1. Li₂SbTe₅ in No. 123: DFT (PBEsol) volume 27.6 Å³ per atom
2. Ba₂TiReO₆ in No. 194: r2SCAN meta-GGA ρ_calc 7.58 g/cc, formation energy ΔEcp relative to the most competing phases 14 meV per atom, E_coh per atom 6.20 eV/atom
3. CoFeAlO₄ in No. 74: DFT (PBE) ρ_calc 4.80 g/cc, formation energy ΔEcp relative to the most competing phases 139 meV per atom, E_coh per atom 5.34 eV/atom, DOS(EF) 0.33 per eV per atom
4. Tl₇Mn₂F₁₁ in No. 12: r²SCAN+U ρ_calc 7.87 g/cc, formation energy ΔEcp relative to the most competing phases 15 meV per atom
5. alpha′-Ag₃In, under biaxial strain of -1.5% in the (001) plane, other dimensions fixed: PBEsol+D3(BJ) (remark: doubtful) density of states N(E) averaged over approximately EF ± 0.2 eV 0.269 states/eV per atom, E(ε) − E(0) 6.503 meV per atom
6. LaAu₂Ga in No. 63: DFT (PBE) ρ_calc 11.46 g/cc, E_coh per atom 3.95 eV/atom, DOS(EF) 0.54 per eV per atom
7. Li2NiAlO4 in P-1, double counting: following, kelvin: 600: PBEsol+DMFT at 600 K magnetic-ion contribution to the states at the poorer edge of that gap 0.0 %
8. B3 BeSe, P = 20 GPa: DFT-LDA volume 13.9 Å³ per atom
9. YGaN₂ in No. 115, (110) biaxial strain, ε = -0.75%: PBEsol on HSE06 bands+SOC (remark: doubtful) mean mobility of electrons over crystal directions at 300 K 500.1 cm² V⁻¹ s⁻¹, average in-plane electron mobility at 300 K (strain plane) 504.8 cm² V⁻¹ s⁻¹, out-of-plane component of the electron mobility μn under in-plane strain (300 K) 490.6 cm² V⁻¹ s⁻¹
10. TaVC2 in P-3m1: MACE-MPA-0 (machine-learned potential) ΔEf -0.30 eV/atom
11. zinc-blende AlP in F-43m, +1.6% biaxial strain in the (110) plane, other dimensions held: HSE06@PBE computed band gap 2.27 eV [experimental value: unstrained AlP (zincblende, F-43m): band gap = 2.52 eV (300 K, indirect)]
12. NaTaWO₆ in No. 146: HSE06 hybrid DFT computed band gap 3.55 eV